First-principles data

r2SCAN gives Cu3TeS3F (space group R3m) an optical permittivity ε_opt of 9.61, an ε_ion of 4.83, an optical refractive index of 3.10, a refractive index anisotropy (Δn) of 0.661, a reflectivity below the band gap of 0.262 and a clamped-ion polarisability of 26.2 Å³ per formula unit.
r2SCAN with HSE06's shift gives melt-quenched amorphous Hf₀.₉₄Nb₀.₀₆O₂.₀₃ (remark: a learned potential made the glass) a calculated Tauc band gap of 4.768 eV and a refractive index n at λ = 633 nm of 2.115.
r2SCAN predicts that Ca2Ge (space group Fm-3m) has a crystal density of 2.75 g cm⁻³, a signed distance to the hull of all other phases (positive above) of -75 meV per atom and a cohesive energy (E_coh) of 3.41 eV per atom.
r2SCAN+U and HSE06 predicts that monoclinic ferric niobate (space group P2/c, No. 13) has a highest polar longitudinal optical phonon frequency of 847 cm^-1.
r2SCAN+rVV10 gives elemental sulfur (space group R-3, No. 148) a bulk modulus B of 14 GPa. Measurements on S (orthorhombic, Fddd) find a bulk modulus of 7.7 GPa.
optB86b-vdW gives ordered ZnSe₀.₈S₀.₂ (space group R3m, No. 160) a crystal density of 5.01 g cm⁻³ and a signed distance to the hull of all other phases (positive above) of 8 meV per atom.
r2SCAN gives Cs₂MgH₄ (space group I4/mmm, No. 139) an optical permittivity ε_opt of 3.38, an ε_ion of 5.79, an optical refractive index of 1.84, a refractive index anisotropy (Δn) of 0.057, a reflectivity below the band gap of 0.087 and a clamped-ion polarisability of 14.4 Å³ per formula unit.
r2SCAN gives Sr₄In₂N (space group I4₁/amd, No. 141) a g(EF) of 0.42 per eV per atom.
r2SCAN predicts that YPtIn₆ (space group P4/mmm, No. 123) has a reflectivity at 450 nm of 66 %, a reflectivity at 550 nm of 64 %, a reflectivity at 633 nm of 63 % and a reflectivity at 650 nm of 62 %.
r2SCAN+U predicts that TiVO₃ (space group R-3, No. 148) (at 600 K) has a 100 × F_cubic/F_harmonic at classical thermal displacements of 22, a percentage contribution of four-phonon processes to the scattering of heat-carrying phonons of 7 and a percentage of lattice thermal conductivity from wave-like tunnelling of 8.
r2SCAN gives ZrNbGa (space group I4/mmm, No. 139) a shortest Nb–Nb distance of 2.73 Å and a first-neighbor distance r(Zr–Ga) of 2.81 Å.
r2SCAN+U+rVV10 gives RbTlCuBr₆ (space group P1, No. 1) a magnetization M of 0.0 μB per atom.
r2SCAN gives SrNdAl₃O₇ (space group Cmm2, No. 35) a m*h,∥c of 2.7 mₑ, an effective hole mass parallel to b of 6.7 mₑ and a hole effective mass along the a axis of 45 mₑ.
HSE06 gives Ti₂VAu (space group P4/mmm, No. 123) (remark: without LO-TO splitting) a highest Γ-point phonon frequency of 289 cm^-1.
r2SCAN gives BaLa₂MgS₅ (space group I4/mcm, No. 140) (+2% uniaxial strain along [110]) an electron effective mass of 0.55 mₑ.
PBEsol predicts that Ba2Zn3 (space group Immm) has a formation energy per atom of -0.2 eV per atom.
r2SCAN predicts that La₂Ru₂Si₂B (space group C2/m, No. 12) has a resistivity × MFP, worst axis of 51.0 ×10⁻¹⁶ Ω m².
r2SCAN predicts that Zn₃ScAlO₆ (space group R3m, No. 160) (at 600 K) has a phonon thermal conductivity along the a axis of 12 W/(m K), a lattice thermal conductivity along the b axis of 12 W/(m K) and a κL along c of 4.7 W/(m K).
r2SCAN+rVV10 predicts that Gd5CoSb2 (space group Pnma) has a density of states at the Fermi energy including spin-orbit interaction of 0.52 per eV per atom.
r2SCAN gives MgPdRh₂O₆ (space group Cmmm, No. 65) a resistivity × MFP, worst axis of 57.0 ×10⁻¹⁶ Ω m² and a spin polarization P of the electric current of -14 %.
revTPSS predicts that iridium has a bulk modulus B of 395 GPa. Measurements on it find a bulk modulus of 355 GPa (fcc).
HSE06 with spin–orbit coupling predicts that In₃AsTeSe₂ (space group Cm, No. 8) has an intrinsic S at T = 600 K (DOS scattering model) of -911 μV/K and an intrinsic S at T = 900 K (DOS scattering model) of -599 μV/K.
MACE-MPA-0 (machine-learned potential) predicts that Pt₂Ni₃Sn₄ (space group P3m1, No. 156) has a polycrystalline shear modulus in the Voigt-Reuss-Hill approximation of 44.86 GPa, an E_Hill of 119.3 GPa, an elastic constant C11 of 179.9 GPa, an elastic constant C12 of 105.6 GPa, an elastic constant C13 of 69.91 GPa and an elastic constant C33 of 199.7 GPa.
r2SCAN+rVV10 gives KTlHgSnTe₄ (space group I222, No. 23) a valence-band separation Ev1 − Ev2 of 0.07 eV.